formula, symmetry, case, functional, strain normal to the (0001) plane [%]
TlSnSbBr6, "P312, trigonal", -3.6% biaxial strain parallel to (0001), hybrid DFT (HSE06), 6.115
PdPtGe, "P63mc, hexagonal", +2.4% biaxial strain parallel to (0001), DFT (r2SCAN), -3.640
GaBP2, "P3m1, trigonal", -1.5% biaxial strain parallel to (0001), hybrid DFT (HSE06), 0.399
LaNiAl4Ge2, "R-3m, rhombohedral", -1% biaxial strain parallel to (0001), DFT (r2SCAN), 0.573
tungsten telluride, "P-6m2, hexagonal", -1% biaxial strain parallel to (0001), r2SCAN+rVV10, 0.698
In2Ga2As3Sb, P3m1, +1% biaxial strain in the (0001) plane, DFT (r2SCAN), -0.426
rhombohedral lanthanum orthoferrite, -, -1.2% biaxial strain parallel to (0001), DFT (r2SCAN), 0.739
ordered Sn0.6Ge0.4S2, "P-3m1, trigonal", -0.8% biaxial strain parallel to (0001), r2SCAN+rVV10, 0.592
InAl5N6, "P3m1, trigonal", -1% biaxial strain parallel to (0001), DFT (r2SCAN), 0.534
Ti6HfAl, "P-6m2, hexagonal", +1% biaxial strain parallel to (0001), DFT (r2SCAN), -0.652
TiSnTaS6, "R3, rhombohedral", +1.6% biaxial strain parallel to (0001), r2SCAN+D3(BJ), -0.835